Calculated properties

crystal; symmetry; case; lab value; method; result
Ta3AlC2(0001) on a SrBi2Ta2O9(110) substrate; -; -; -; r2SCAN+rVV10; "shortest nearest-neighbor distance across the interface 1.91 Å; dipole-induced potential shift at the interface 1.10 eV"
SbO(AsO4); P212121; As on Sb's site; -; HSE06; "(2+/1+) double donor level above the valence band 0.19 eV; (2+/1+) double donor level below the conduction band 3.78 eV; (1+/0) donor level above the valence band 0.62 eV; (1+/0) donor level below the conduction band 3.35 eV"
tantalum molybdenum sulfide TaMo4S10; P1, #1; -; -; r2SCAN+rVV10; DOS at E_F 0.23 per eV per atom
FeLaGeSi; P21/m, #11; -; -; r2SCAN; volume per atom 19.1 Å^3/atom
CBrN; Pmmn, #59; -; formation enthalpy = 33.58 kcal/mol (298 K); PET-MAD-S 1.6+D3(BJ) (machine-learned potential); ΔH_f 0.36 eV/atom
Mo0.476Nb0.524Si2; P6222, #180; statistically disordered mixed crystal; -; r2SCAN; volume per atom 13.9 Å^3/atom
inverse perovskite InSc3N; -; uniaxial [110] strain of -1.2%; -; HISS; frequency of the lowest Γ-point optical mode (negative values denote imaginary frequencies) 159.4 1/cm
hafnium zirconium oxide HfZrO4; Cmmm, #65; -; -; GLLB-SC; calculated bandgap energy 6.66 eV